First-principles data

compound	symmetry	theory	result
NaMn(SCN)3·3H2O	P-3, #147	r2SCAN+rVV10	electron density of states mass 6.9 m_e; effective density of conduction states at 300 K 4.5e+20 per cm³; distance to the next conduction band of its spin 0.03 eV; hole mass 24 m_e; hole density of states mass 18 m_e; effective density of valence states at 300 K 1.9e+21 per cm³
Tl3CeSm2S6	C2/m	r2SCAN+rVV10	electron density of states mass 5.4 m_e; effective density of conduction states at 300 K 3.2e+20 per cm³; distance to the next conduction band of its spin 0.00 eV; distance to the conduction bottom of the other spin 0.17 eV; hole density of states mass 20 m_e; effective density of valence states at 300 K 2.2e+21 per cm³
BaSeF6	R-3m, #166	r²SCAN	electron density of states mass 4.4 m_e; effective density of conduction states at 300 K 2.3e+20 per cm³; distance to the next conduction band 0.07 eV; hole mass 2.3 m_e; hole density of states mass 4.2 m_e; effective density of valence states at 300 K 2.2e+20 per cm³
Cs2KMg2H7	I4/mmm	r²SCAN	electron density of states mass 4.9 m_e; effective density of conduction states at 300 K 2.7e+20 per cm³; distance to the next conduction band 0.11 eV; hole mass 1.1 m_e; hole density of states mass 3.6 m_e; effective density of valence states at 300 K 1.7e+20 per cm³
Na2CuVF7	Pnma, #62	r2SCAN+U	electron density of states mass 4.6 m_e; effective density of conduction states at 300 K 2.5e+20 per cm³; distance to the next conduction band of its spin 0.00 eV; distance to the conduction bottom of the other spin 2.31 eV; hole mass 7.4 m_e; hole density of states mass 3.8 m_e
Sr2Mg(BO3)2	R-3m	r²SCAN	electron density of states mass 0.55 m_e; effective density of conduction states at 300 K 1e+19 per cm³; distance to the next conduction band 0.65 eV; hole mass 1.3 m_e; hole density of states mass 1.6 m_e; effective density of valence states at 300 K 5e+19 per cm³
Ba4AsSe2I	P2/m, #10	r2SCAN+rVV10	electron density of states mass 0.53 m_e; effective density of conduction states at 300 K 9.7e+18 per cm³; distance to the next conduction band 1.39 eV; hole mass 0.73 m_e; hole density of states mass 1.0 m_e; effective density of valence states at 300 K 2.7e+19 per cm³
scheelite-type BaWO4	I41/a	r²SCAN	electron density of states mass 4.5 m_e; effective density of conduction states at 300 K 2.4e+20 per cm³; distance to the next conduction band 0.00 eV; hole mass 4.5 m_e; hole density of states mass 9.3 m_e; effective density of valence states at 300 K 7.1e+20 per cm³
Ba4CaMn2MoO12	R3m, #160	r2SCAN+U	electron density of states mass 10 m_e; effective density of conduction states at 300 K 8.2e+20 per cm³; distance to the next conduction band of its spin 0.01 eV; hole mass 6.4 m_e; hole density of states mass 5.1 m_e; effective density of valence states at 300 K 2.9e+20 per cm³
SrAgHg2F8	I-4m2, #119	r²SCAN	electron density of states mass 10 m_e; effective density of conduction states at 300 K 8.4e+20 per cm³; distance to the next conduction band of its spin 2.87 eV; distance to the conduction bottom of the other spin 2.10 eV; hole mass 43 m_e; hole density of states mass 14 m_e
TlAgMoO5	C2/c, #15	r²SCAN	electron density of states mass 1.7 m_e; effective density of conduction states at 300 K 5.4e+19 per cm³; distance to the next conduction band 1.39 eV; hole mass 6.0 m_e; hole density of states mass 9.2 m_e; effective density of valence states at 300 K 7e+20 per cm³
Na2MnGeS4	I-4	r²SCAN	electron density of states mass 2.8 m_e; effective density of conduction states at 300 K 1.2e+20 per cm³; distance to the next conduction band of its spin 0.43 eV; hole mass 7.1 m_e; hole density of states mass 7.3 m_e; effective density of valence states at 300 K 5e+20 per cm³
Na2TlInCl6	R3, #146	r2SCAN+rVV10	electron density of states mass 5.8 m_e; effective density of conduction states at 300 K 3.5e+20 per cm³; distance to the next conduction band 1.41 eV; hole mass 4.3 m_e; hole density of states mass 9.6 m_e; effective density of valence states at 300 K 7.4e+20 per cm³
K2U3N6	C2/m, #12	r²SCAN	electron density of states mass 23 m_e; effective density of conduction states at 300 K 2.7e+21 per cm³; distance to the next conduction band of its spin 0.07 eV; hole mass 32 m_e; hole density of states mass 28 m_e; effective density of valence states at 300 K 3.6e+21 per cm³
Tl3Pb2SbS6	C2/m	r2SCAN+rVV10	electron density of states mass 0.46 m_e; effective density of conduction states at 300 K 7.9e+18 per cm³; distance to the next conduction band 2.13 eV; hole mass 0.59 m_e; hole density of states mass 1.8 m_e; effective density of valence states at 300 K 5.9e+19 per cm³
CrVO4-type titanium(III) orthophosphate	-	r2SCAN+U	electron density of states mass 4.3 m_e; effective density of conduction states at 300 K 2.2e+20 per cm³; distance to the next conduction band of its spin 0.19 eV; hole mass 4.7 m_e; hole density of states mass 9.4 m_e; effective density of valence states at 300 K 7.3e+20 per cm³
RaPtO3	P6_3mc, #186	r²SCAN	electron density of states mass 6.2 m_e; effective density of conduction states at 300 K 3.9e+20 per cm³; distance to the next conduction band 0.00 eV; hole mass 3.2 m_e; hole density of states mass 12 m_e; effective density of valence states at 300 K 1e+21 per cm³
AgInTeS4	Imma, #74	r²SCAN	electron density of states mass 0.51 m_e; effective density of conduction states at 300 K 9.1e+18 per cm³; distance to the next conduction band 1.06 eV; hole mass 1.6 m_e; hole density of states mass 6.8 m_e; effective density of valence states at 300 K 4.5e+20 per cm³
HfGeMoO6	P4_2nm, #102	r2SCAN+U	electron density of states mass 14 m_e; effective density of conduction states at 300 K 1.3e+21 per cm³; distance to the next conduction band of its spin 0.00 eV; hole mass 9.7 m_e; hole density of states mass 16 m_e; effective density of valence states at 300 K 1.6e+21 per cm³
ZnMoF5	C2/c, #15	r2SCAN+U	electron density of states mass 0.63 m_e; effective density of conduction states at 300 K 1.3e+19 per cm³; distance to the next conduction band of its spin 0.57 eV; hole density of states mass 41 m_e; effective density of valence states at 300 K 6.6e+21 per cm³; distance to the next valence band of its spin 0.24 eV
BaSrInNbO6	F-43m, #216	r²SCAN	electron density of states mass 7.8 m_e; effective density of conduction states at 300 K 5.5e+20 per cm³; distance to the next conduction band 0.00 eV; hole mass 2.1 m_e; hole density of states mass 6.4 m_e; effective density of valence states at 300 K 4.1e+20 per cm³
silver antimony diselenide (AgSbSe2)	C2/c, #15	r²SCAN	electron density of states mass 0.83 m_e; effective density of conduction states at 300 K 1.9e+19 per cm³; distance to the next conduction band 0.00 eV; hole mass 0.26 m_e; hole density of states mass 0.76 m_e; effective density of valence states at 300 K 1.7e+19 per cm³
K2TbTmO4	P2/m, #10	r²SCAN	electron density of states mass 0.83 m_e; effective density of conduction states at 300 K 1.9e+19 per cm³; distance to the next conduction band 0.08 eV
Na2Mg2SbP	P4mm, #99	r²SCAN	electron density of states mass 0.31 m_e; effective density of conduction states at 300 K 4.4e+18 per cm³; distance to the next conduction band 1.09 eV; hole mass 0.54 m_e; hole density of states mass 4.2 m_e; effective density of valence states at 300 K 2.2e+20 per cm³